Computed values

Q: What does r²SCAN+rVV10 give for C2H10Ce2F10N2 (space group C2/c)?
A: The density of states effective mass of holes is 15 m_e, the valence band effective density of states Nv at 300 K is 1.4e+21 cm⁻³ and the energy spacing of the two uppermost valence bands is 0.00 eV.

Task: estimate the r²SCAN+rVV10 result for C3H5KN4O3S (space group P21/c).
Answer: density of states effective mass of holes 11 m_e, valence band effective density of states Nv at 300 K 8.6e+20 cm⁻³ and energy spacing of the two uppermost valence bands 0.00 eV

Task: estimate the r²SCAN+rVV10 result for monoclinic TlBiO2 (space group C2/c, No. 15).
Answer: density of states effective mass of holes 2.1 m_e, valence band effective density of states Nv at 300 K 7.6e+19 cm⁻³ and energy spacing of the two uppermost valence bands 1.03 eV

Q: What does r²SCAN+rVV10 give for monoclinic RhIrBr6 (space group C2, No. 5)?
A: The density of states effective mass of holes is 2.0 m_e, the valence band effective density of states Nv at 300 K is 7.1e+19 cm⁻³ and the energy spacing of the two uppermost valence bands is 0.18 eV.

Q: What does r²SCAN+rVV10 give for monoclinic C4H5CuN2S3 (space group P21/c, No. 14)?
A: The density of states effective mass of holes is 2.0 m_e, the valence band effective density of states Nv at 300 K is 7.1e+19 cm⁻³ and the energy spacing of the two uppermost valence bands is 0.00 eV.

Task: estimate the r²SCAN+rVV10 result for Cu4Ge3SiO12 (space group Pmm2).
Answer: density of states effective mass of holes 5.8 m_e, valence band effective density of states Nv at 300 K 3.5e+20 cm⁻³ and E(VB) − E(VB−1) in the spin channel of the valence-band maximum 0.00 eV

Q: What does r²SCAN+U+rVV10 give for monoclinic Hg2MnCl6 (space group C2/m, No. 12)?
A: The density of states effective mass of holes is 5.2 m_e, the valence band effective density of states Nv at 300 K is 2.9e+20 cm⁻³ and the E(VB) − E(VB−1) in the spin channel of the valence-band maximum is 0.06 eV.

Q: What does r²SCAN+rVV10 give for C6H16I4N2Pb (space group P21/c)?
A: The density of states effective mass of holes is 0.95 m_e, the valence band effective density of states Nv at 300 K is 2.3e+19 cm⁻³ and the energy spacing of the two uppermost valence bands is 0.43 eV.

Task: estimate the r²SCAN+rVV10 result for monoclinic PdSnS4 (space group P2/m, No. 10).
Answer: density of states effective mass of holes 1.5 m_e, valence band effective density of states Nv at 300 K 4.5e+19 cm⁻³ and energy spacing of the two uppermost valence bands 0.37 eV